crystal	symmetry	system	functional	remark	result
rhombohedral CdPb2S5Sn2	R-3m, rhombohedral	-	DFT (PBEsol)	-	formation energy -0.51 eV per atom
tetragonal As4MnNi3Y2	P-4m2, tetragonal	-	r2SCAN + SOC	-	MAE per unit volume -0.071 MJ/m³; anisotropy energy E_ani -0.073 meV per magnetic atom
hexagonal NiRh3	P6_3/mmc, hexagonal	-	r2SCAN meta-GGA	-	G 102 GPa; Young's modulus E 269 GPa
tetragonal GaScTi	P4/nmm, tetragonal	-	WC	-	density of states within about 0.4 eV of the Fermi energy 1.170 states/eV per atom; spin polarisation of the electronic states near the Fermi level -1.71 %; largest on-site spin moment 0.206 Bohr magnetons
InGa2Al3As6	P3m1	-	PET-OMAD-S (machine-learned potential)	-	mean atomic volume 23.7 Å^3/atom
monoclinic CsS4SrTa	P2_1/m, monoclinic	-	HSE06 hybrid DFT	-	calculated band gap 3.51 eV
tetragonal CeMgSn2	I-42m, tetragonal	-	r2SCAN meta-GGA	-	formation energy -0.57 eV per atom
orthorhombic Ba2CeMnS5	Cmc2_1, orthorhombic	-	r2SCAN+rVV10	-	ΔE_hull 22 meV/atom; energy of cohesion 5.13 eV per atom; crystallographic density Dx 4.42 g/cc
orthorhombic BaBi2MgSr	Cmc2_1, orthorhombic	hole transport	HSE06 + SOC	-	maximum power factor per unit relaxation time (PF/τ) at 300 K 2.7 ×10¹⁰ W/(m K² s); maximum power factor per unit relaxation time (PF/τ) at 600 K 8.9 ×10¹⁰ W/(m K² s); maximum power factor per unit relaxation time (PF/τ) at 900 K 16 ×10¹⁰ W/(m K² s)
ScGa7	Fm-3m	-	r2SCAN meta-GGA	-	mean atomic volume 17.6 Å^3/atom
triclinic C6H18FeHgN4S5Sb2	P-1, triclinic	-	r2SCAN+rVV10	-	ΔE_hull 98 meV/atom; energy of cohesion 3.84 eV per atom; crystallographic density Dx 3.12 g/cc; formation energy with SOC -0.217 eV per atom
tetragonal CoCuGaZn	P4mm, tetragonal	-	r2SCAN + SOC	-	Co orbital magnetic moment (spin quantization axis along a) 0.060 Bohr magnetons; orbital magnetic moment of cobalt with spins along the b axis 0.052 Bohr magnetons
orthorhombic MnRh	Pmma, orthorhombic	-	PET-OMat-S (machine-learned potential)	-	ω_max(Γ) of the simulation cell 291.7 cm-1
Cd2GeSe4	I-42m	(101) surface, 5.2 Å film	HSE06 hybrid DFT	-	conduction band minimum below the vacuum level 3.57 eV
tetragonal BiSr2	I4/mmm, tetragonal	-	derived from r2SCAN and from the RPA on formation and cohesion (on r2SCAN's orbitals)	-	formation energy difference (RPA − DFT) 0.031 eV per atom
orthorhombic SSeSn	I2_12_12_1, orthorhombic	-	PET-OMat-S+D3(BJ) (machine-learned potential)	doubtful: it relaxed to a cell whose proportions differ from the given one's by over 8%	formation energy -0.36 eV per atom